{"compound": "AuAsO₄", "space_group": "I4̄, no. 82", "method": "WC", "unit cell volume (12 atoms) [Å³]": 166.2}
{"compound": "SrN₆", "space_group": "Fddd, no. 70", "method": "SG4", "unit cell volume [Å³]": 834.9, "number of atoms in the cell": 56}
{"compound": "Pr12Si5Se28", "space_group": "P1", "method": "r²SCAN+rVV10", "unit cell volume [Å³]": 1175, "number of formula units Z": 1, "volume per atom [Å³]": 26.12}
{"compound": "Na₂GeP₂", "space_group": "Ibam, no. 72", "method": "r²SCAN", "unit cell volume (Z = 4) [Å³]": 462.0}
{"compound": "NiScAlS4", "space_group": "P4/nmm", "method": "r²SCAN+rVV10", "unit cell volume [Å³]": 243.9, "number of formula units Z": 2}
{"compound": "Al2AsP", "space_group": "Pmc21", "method": "GFN1-xTB (tight binding)", "unit cell volume [Å³]": 171.5, "number of atoms in the cell": 8}
{"compound": "Ra₄RhCl₄", "space_group": "C2/m, no. 12", "method": "r²SCAN+rVV10", "unit cell volume (18 atoms) [Å³]": 639.9}
{"compound": "hexagonal Na₃Sb", "method": "r²SCANh", "unit cell volume (Z = 2) [Å³]": 233.0}
{"compound": "SiGe", "space_group": "P6₃/mmc, no. 194", "method": "PBE", "unit cell volume [Å³]": 73.95, "number of atoms in the cell": 4}
{"compound": "MgTiSb₂O₈", "space_group": "Immm, no. 71", "method": "r²SCAN", "unit cell volume (Z = 2) [Å³]": 266.2}
{"compound": "Ti₃Mn₃O", "space_group": "Fd3̄m, no. 227", "method": "r²SCAN", "unit cell volume [Å³]": 1426, "number of atoms in the cell": 112}
{"compound": "FePdAu₂", "space_group": "P4/mmm, no. 123", "method": "r²SCAN", "unit cell volume [Å³]": 62.96, "number of atoms in the cell": 4, "volume per atom [Å³]": 15.74}